{"compound": "PdIr₃Sr₂Sb₄", "space_group": "P4̄m2, no. 115", "method": "DFT (r2SCAN)", "formation energy relative to the convex hull [meV atom⁻¹]": 17, "energy of cohesion [eV atom⁻¹]": 4.58, "electronic DOS g(EF) [per eV per atom]": 0.49, "unenhanced Sommerfeld coefficient γ [mJ/(mol K²)]": 11.4, "D_calc [g/cm3]": 9.94, "formation energy E_f calculated with spin–orbit coupling (SOC) [eV atom⁻¹]": -0.641}
{"compound": "ordered Hf₀.₇Zr₀.₃", "space_group": "Immm, no. 71", "method": "DFT (r2SCAN)", "formation energy relative to the convex hull [meV atom⁻¹]": 66, "energy of cohesion [eV atom⁻¹]": 6.11, "electronic DOS g(EF) [per eV per atom]": 1.05, "unenhanced Sommerfeld coefficient γ [mJ/(mol K²)]": 2.47, "D_calc [g/cm3]": 11.25, "formation energy E_f calculated with spin–orbit coupling (SOC) [eV atom⁻¹]": 0.051}
{"compound": "IrScRa₂O₆", "space_group": "Fm3̄m, no. 225", "method": "DFT (r2SCAN)", "formation energy relative to the convex hull [meV atom⁻¹]": 0.0, "energy of cohesion [eV atom⁻¹]": 5.66, "electronic DOS g(EF) [per eV per atom]": 0.28, "unenhanced Sommerfeld coefficient γ [mJ/(mol K²)]": 6.7, "D_calc [g/cm3]": 9.30, "formation energy E_f calculated with spin–orbit coupling (SOC) [eV atom⁻¹]": -2.554}
{"compound": "Au₃Fe", "space_group": "P4/mmm, no. 123", "method": "DFT (r2SCAN)", "formation energy relative to the convex hull [meV atom⁻¹]": 38, "energy of cohesion [eV atom⁻¹]": 3.70, "electronic DOS g(EF) [per eV per atom]": 0.47, "unenhanced Sommerfeld coefficient γ [mJ/(mol K²)]": 4.44, "D_calc [g/cm3]": 16.39, "formation energy E_f calculated with spin–orbit coupling (SOC) [eV atom⁻¹]": 0.028}
{"compound": "VSI", "space_group": "P2₁/m, no. 11", "method": "r²SCAN+rVV10", "formation energy relative to the convex hull [meV atom⁻¹]": 43, "energy of cohesion [eV atom⁻¹]": 4.12, "electronic DOS g(EF) [per eV per atom]": 0.27, "unenhanced Sommerfeld coefficient γ [mJ/(mol K²)]": 1.89, "D_calc [g/cm3]": 4.56, "formation energy E_f calculated with spin–orbit coupling (SOC) [eV atom⁻¹]": -0.961}
{"compound": "In₂BiSe₄", "space_group": "Imma, no. 74", "method": "r²SCAN+rVV10", "formation energy relative to the convex hull [meV atom⁻¹]": 87, "energy of cohesion [eV atom⁻¹]": 3.17, "electronic DOS g(EF) [per eV per atom]": 0.24, "unenhanced Sommerfeld coefficient γ [mJ/(mol K²)]": 4.06, "D_calc [g/cm3]": 6.14, "formation energy E_f calculated with spin–orbit coupling (SOC) [eV atom⁻¹]": -0.467}
{"compound": "HfSc₃P₄", "space_group": "Cmmm, no. 65", "method": "DFT (r2SCAN)", "formation energy relative to the convex hull [meV atom⁻¹]": 0.0, "energy of cohesion [eV atom⁻¹]": 5.65, "electronic DOS g(EF) [per eV per atom]": 0.20, "unenhanced Sommerfeld coefficient γ [mJ/(mol K²)]": 3.76, "D_calc [g/cm3]": 4.91, "formation energy E_f calculated with spin–orbit coupling (SOC) [eV atom⁻¹]": -1.654}
{"compound": "Zn₂Ni₃Ge", "space_group": "Cmmm, no. 65", "method": "DFT (r2SCAN)", "formation energy relative to the convex hull [meV atom⁻¹]": 29, "energy of cohesion [eV atom⁻¹]": 3.69, "electronic DOS g(EF) [per eV per atom]": 0.49, "unenhanced Sommerfeld coefficient γ [mJ/(mol K²)]": 6.90, "D_calc [g/cm3]": 8.90}
{"compound": "WPt5", "space_group": "P-62m", "method": "DFT (r2SCAN)", "formation energy relative to the convex hull [meV atom⁻¹]": 73, "energy of cohesion [eV atom⁻¹]": 6.24, "electronic DOS g(EF) [per eV per atom]": 1.03, "unenhanced Sommerfeld coefficient γ [mJ/(mol K²)]": 14.58, "D_calc [g/cm3]": 21.02, "formation energy E_f calculated with spin–orbit coupling (SOC) [eV atom⁻¹]": -0.157}
{"compound": "GaCuTi", "space_group": "Imma, no. 74", "method": "DFT (r2SCAN)", "formation energy relative to the convex hull [meV atom⁻¹]": 0.0, "energy of cohesion [eV atom⁻¹]": 4.18, "electronic DOS g(EF) [per eV per atom]": 0.48, "unenhanced Sommerfeld coefficient γ [mJ/(mol K²)]": 3.39, "D_calc [g/cm3]": 7.04}
{"compound": "Cu₂HfScGe₂", "space_group": "P3m1, no. 156", "method": "DFT (r2SCAN)", "formation energy relative to the convex hull [meV atom⁻¹]": 50, "energy of cohesion [eV atom⁻¹]": 4.90, "electronic DOS g(EF) [per eV per atom]": 0.38, "unenhanced Sommerfeld coefficient γ [mJ/(mol K²)]": 5.34, "D_calc [g/cm3]": 8.55, "formation energy E_f calculated with spin–orbit coupling (SOC) [eV atom⁻¹]": -0.576}
{"compound": "AuCuPt₂Sc₄", "space_group": "R3̄m, no. 166", "method": "DFT (r2SCAN)", "formation energy relative to the convex hull [meV atom⁻¹]": 17, "energy of cohesion [eV atom⁻¹]": 5.30, "electronic DOS g(EF) [per eV per atom]": 0.62, "unenhanced Sommerfeld coefficient γ [mJ/(mol K²)]": 11.60, "D_calc [g/cm3]": 9.61, "formation energy E_f calculated with spin–orbit coupling (SOC) [eV atom⁻¹]": -0.958}
{"compound": "PdZr₅", "space_group": "P4/mmm, no. 123", "method": "DFT (r2SCAN)", "formation energy relative to the convex hull [meV atom⁻¹]": 38, "energy of cohesion [eV atom⁻¹]": 5.63, "electronic DOS g(EF) [per eV per atom]": 1.04, "unenhanced Sommerfeld coefficient γ [mJ/(mol K²)]": 14.64, "D_calc [g/cm3]": 7.19}
{"compound": "MoRu7", "space_group": "P-6m2", "method": "DFT (r2SCAN)", "formation energy relative to the convex hull [meV atom⁻¹]": 0.0, "energy of cohesion [eV atom⁻¹]": 6.25, "electronic DOS g(EF) [per eV per atom]": 0.75, "unenhanced Sommerfeld coefficient γ [mJ/(mol K²)]": 14.08, "D_calc [g/cm3]": 12.15}
{"compound": "Ti₂CrS₆", "space_group": "C2/m, no. 12", "method": "r²SCAN+rVV10", "formation energy relative to the convex hull [meV atom⁻¹]": 63, "energy of cohesion [eV atom⁻¹]": 4.81, "electronic DOS g(EF) [per eV per atom]": 0.27, "unenhanced Sommerfeld coefficient γ [mJ/(mol K²)]": 5.67, "D_calc [g/cm3]": 3.27}
{"compound": "Mg₃Sc₂La₃", "space_group": "Immm, no. 71", "method": "DFT (r2SCAN)", "formation energy relative to the convex hull [meV atom⁻¹]": 64, "energy of cohesion [eV atom⁻¹]": 3.15, "electronic DOS g(EF) [per eV per atom]": 1.10, "unenhanced Sommerfeld coefficient γ [mJ/(mol K²)]": 20.72, "D_calc [g/cm3]": 4.07}
{"compound": "Y₅ON₄", "space_group": "Immm, no. 71", "method": "DFT (r2SCAN)", "formation energy relative to the convex hull [meV atom⁻¹]": 5, "energy of cohesion [eV atom⁻¹]": 6.51, "electronic DOS g(EF) [per eV per atom]": 0.14, "unenhanced Sommerfeld coefficient γ [mJ/(mol K²)]": 3.2, "D_calc [g/cm3]": 5.93}
{"compound": "Sn₄Ag₂Y₃", "space_group": "C2/m, no. 12", "method": "DFT (r2SCAN)", "formation energy relative to the convex hull [meV atom⁻¹]": 65, "energy of cohesion [eV atom⁻¹]": 4.05, "electronic DOS g(EF) [per eV per atom]": 0.27, "unenhanced Sommerfeld coefficient γ [mJ/(mol K²)]": 5.76, "D_calc [g/cm3]": 7.10, "formation energy E_f calculated with spin–orbit coupling (SOC) [eV atom⁻¹]": -0.594}
{"compound": "PtHf₂P", "space_group": "P2₁/m, no. 11", "method": "DFT (r2SCAN)", "formation energy relative to the convex hull [meV atom⁻¹]": 106, "energy of cohesion [eV atom⁻¹]": 6.67, "electronic DOS g(EF) [per eV per atom]": 0.33, "unenhanced Sommerfeld coefficient γ [mJ/(mol K²)]": 3.08, "D_calc [g/cm3]": 13.6, "formation energy E_f calculated with spin–orbit coupling (SOC) [eV atom⁻¹]": -1.225}
{"compound": "Sn₂Pt₉Ta", "space_group": "P4/mmm, no. 123", "method": "DFT (r2SCAN)", "formation energy relative to the convex hull [meV atom⁻¹]": 14, "energy of cohesion [eV atom⁻¹]": 5.97, "electronic DOS g(EF) [per eV per atom]": 0.29, "unenhanced Sommerfeld coefficient γ [mJ/(mol K²)]": 8.3, "D_calc [g/cm3]": 18.65, "formation energy E_f calculated with spin–orbit coupling (SOC) [eV atom⁻¹]": -0.473}
{"compound": "ZnFeZr₄", "space_group": "P4/mcc, no. 124", "method": "DFT (r2SCAN)", "formation energy relative to the convex hull [meV atom⁻¹]": 57, "energy of cohesion [eV atom⁻¹]": 4.92, "electronic DOS g(EF) [per eV per atom]": 1.04, "unenhanced Sommerfeld coefficient γ [mJ/(mol K²)]": 14.64, "D_calc [g/cm3]": 6.86}
{"compound": "Co₃CaB₂", "space_group": "P6/mmm, no. 191", "method": "DFT (r2SCAN)", "formation energy relative to the convex hull [meV atom⁻¹]": 75, "energy of cohesion [eV atom⁻¹]": 4.99, "electronic DOS g(EF) [per eV per atom]": 0.27, "unenhanced Sommerfeld coefficient γ [mJ/(mol K²)]": 3.78, "D_calc [g/cm3]": 6.25}
{"compound": "NiCo₃Mg₂", "space_group": "R3̄m, no. 166", "method": "DFT (r2SCAN)", "formation energy relative to the convex hull [meV atom⁻¹]": 50, "energy of cohesion [eV atom⁻¹]": 3.72, "electronic DOS g(EF) [per eV per atom]": 0.71, "unenhanced Sommerfeld coefficient γ [mJ/(mol K²)]": 10.02, "D_calc [g/cm3]": 5.95}
{"compound": "tellurium (Te)", "space_group": "Pnnm, no. 58", "method": "r²SCAN+rVV10", "formation energy relative to the convex hull [meV atom⁻¹]": 107, "energy of cohesion [eV atom⁻¹]": 2.40, "electronic DOS g(EF) [per eV per atom]": 0.48, "unenhanced Sommerfeld coefficient γ [mJ/(mol K²)]": 1.12, "D_calc [g/cm3]": 6.40, "formation energy E_f calculated with spin–orbit coupling (SOC) [eV atom⁻¹]": 0.098, "experiment": "Te (P3121): cohesive energy = 46 kcal/mol (298 K); Te (amorphous): formation enthalpy = 2.7 kcal/mol (298 K); Te (rhombic): density = 6.24 g/cm³ (293 K)"}
{"compound": "Pd₅ZrSc₄", "space_group": "P4/mmm, no. 123", "method": "DFT (r2SCAN)", "formation energy relative to the convex hull [meV atom⁻¹]": 23, "energy of cohesion [eV atom⁻¹]": 5.07, "electronic DOS g(EF) [per eV per atom]": 0.66, "unenhanced Sommerfeld coefficient γ [mJ/(mol K²)]": 15.5, "D_calc [g/cm3]": 7.41}
{"compound": "AuY₂Si₂", "space_group": "P4/mbm, no. 127", "method": "DFT (r2SCAN)", "formation energy relative to the convex hull [meV atom⁻¹]": 67, "energy of cohesion [eV atom⁻¹]": 5.04, "electronic DOS g(EF) [per eV per atom]": 0.46, "unenhanced Sommerfeld coefficient γ [mJ/(mol K²)]": 5.40, "D_calc [g/cm3]": 7.04, "formation energy E_f calculated with spin–orbit coupling (SOC) [eV atom⁻¹]": -0.855}
{"compound": "Mn₈MoHf₃", "space_group": "P1, no. 1", "method": "DFT (r2SCAN)", "formation energy relative to the convex hull [meV atom⁻¹]": 67, "energy of cohesion [eV atom⁻¹]": 4.29, "electronic DOS g(EF) [per eV per atom]": 0.74, "unenhanced Sommerfeld coefficient γ [mJ/(mol K²)]": 21.0, "D_calc [g/cm3]": 9.73, "formation energy E_f calculated with spin–orbit coupling (SOC) [eV atom⁻¹]": -0.080}
{"compound": "PdRhYCa", "space_group": "P4mm, no. 99", "method": "DFT (r2SCAN)", "formation energy relative to the convex hull [meV atom⁻¹]": 41, "energy of cohesion [eV atom⁻¹]": 4.67, "electronic DOS g(EF) [per eV per atom]": 0.31, "unenhanced Sommerfeld coefficient γ [mJ/(mol K²)]": 2.96, "D_calc [g/cm3]": 6.77}
{"compound": "AlFeMnSi", "space_group": "I4̄m2, no. 119", "method": "DFT (r2SCAN)", "formation energy relative to the convex hull [meV atom⁻¹]": 52, "energy of cohesion [eV atom⁻¹]": 4.31, "electronic DOS g(EF) [per eV per atom]": 0.32, "unenhanced Sommerfeld coefficient γ [mJ/(mol K²)]": 2.96, "D_calc [g/cm3]": 5.58}
{"compound": "ordered W₀.₅Mo₀.₅", "space_group": "C2/m, no. 12", "method": "DFT (r2SCAN)", "formation energy relative to the convex hull [meV atom⁻¹]": 12, "energy of cohesion [eV atom⁻¹]": 6.79, "electronic DOS g(EF) [per eV per atom]": 0.43, "unenhanced Sommerfeld coefficient γ [mJ/(mol K²)]": 1.03, "D_calc [g/cm3]": 14.72, "formation energy E_f calculated with spin–orbit coupling (SOC) [eV atom⁻¹]": 0.012}
{"compound": "InZn₂AgSr", "space_group": "Imm2, no. 44", "method": "DFT (r2SCAN)", "formation energy relative to the convex hull [meV atom⁻¹]": 71, "energy of cohesion [eV atom⁻¹]": 2.28, "electronic DOS g(EF) [per eV per atom]": 0.49, "unenhanced Sommerfeld coefficient γ [mJ/(mol K²)]": 5.70, "D_calc [g/cm3]": 6.46}
{"compound": "NpAcBa₂N₄", "space_group": "P2/m, no. 10", "method": "DFT (r2SCAN)", "formation energy relative to the convex hull [meV atom⁻¹]": 91, "energy of cohesion [eV atom⁻¹]": 5.00, "electronic DOS g(EF) [per eV per atom]": 0.21, "unenhanced Sommerfeld coefficient γ [mJ/(mol K²)]": 3.92, "D_calc [g/cm3]": 8.45, "formation energy E_f calculated with spin–orbit coupling (SOC) [eV atom⁻¹]": -1.130}